crystal & functional & remark & result \\
\hline
R-3c Ga2O3(01-12) on I41/amd SrCu2O2(100) & r2SCAN+rVV10 with HSE06 band edges & - & E$_v$(Ga$_2$O$_3$) - E$_v$(SrCu$_2$O$_2$) -2.01 eV; E$_c$(Ga$_2$O$_3$) - E$_c$(SrCu$_2$O$_2$) -0.47 eV \\
tetragonal AlInP$_2$(100) [zincblende (110)]/tetragonal Ga$_2$AsP(100) [zincblende (110)] heterointerface & r2SCAN+rVV10 & not checked against measurements & E$_v$(AlInP$_2$) - E$_v$(Ga$_2$AsP) -0.37 eV; E$_c$(AlInP$_2$) - E$_c$(Ga$_2$AsP) 0.04 eV \\
Fm-3m LiF(100) on Amm2 BaTiO3(100) & r2SCAN+rVV10 with HSE06 band edges & - & E$_v$(LiF) - E$_v$(BaTiO$_3$) -2.53 eV; E$_c$(LiF) - E$_c$(BaTiO$_3$) 5.81 eV \\
P63mc ZnO(10-10) on P41212 SiO2(001) & r2SCAN+rVV10 with HSE06 band edges & - & E$_v$(ZnO) - E$_v$(SiO$_2$) 2.00 eV; E$_c$(ZnO) - E$_c$(SiO$_2$) -3.03 eV \\
P-4m2 InGaAs2(112) [zincblende (110)] on I4/mmm Bi2O2Se(103) & r2SCAN+rVV10 with HSE06 band edges & - & E$_v$(InGaAs$_2$) - E$_v$(Bi$_2$O$_2$Se) 0.755 eV \\
tetragonal InGaP$_2$(100) [zincblende (110)]/tetragonal CuInS$_2$(110) heterointerface & r2SCAN+rVV10 with dielectric-dependent hybrid r2SCAN band edges & not checked against measurements & E$_v$(InGaP$_2$) - E$_v$(CuInS$_2$) 0.01 eV; E$_c$(InGaP$_2$) - E$_c$(CuInS$_2$) 0.75 eV \\
cubic BaZrO$_3$(100)/β-TeO$_3$(10-11) heterointerface & r2SCAN+rVV10 with HSE06 band edges & - & E$_v$(BaZrO$_3$) - E$_v$(TeO$_3$) 1.38 eV; E$_c$(BaZrO$_3$) - E$_c$(TeO$_3$) 2.92 eV \\
trigonal La$_2$O$_3$(0001)/cubic ZnS(111)A heterointerface & r2SCAN+rVV10 with HSE06 band edges & - & E$_v$(La$_2$O$_3$) - E$_v$(ZnS) -1.77 eV; E$_c$(La$_2$O$_3$) - E$_c$(ZnS) 0.102 eV \\
orthorhombic SrZrO$_3$(001)/cubic InAs(110) heterointerface & r2SCAN+rVV10 with HSE06 band edges & - & E$_v$(SrZrO$_3$) - E$_v$(InAs) -3.57 eV; E$_c$(SrZrO$_3$) - E$_c$(InAs) 1.44 eV \\
tetragonal CuGaTe$_2$(110)/cubic InP(110) heterointerface & HSE06 hybrid DFT & - & E$_v$(CuGaTe$_2$) - E$_v$(InP) 0.73 eV \\
cubic CsF(100)/cubic SnF$_3$(110) heterointerface, fit 3 & r2SCAN+rVV10 with HSE06 band edges & - & E$_v$(CsF) - E$_v$(SnF$_3$) -0.900 eV; E$_c$(CsF) - E$_c$(SnF$_3$) 2.48 eV \\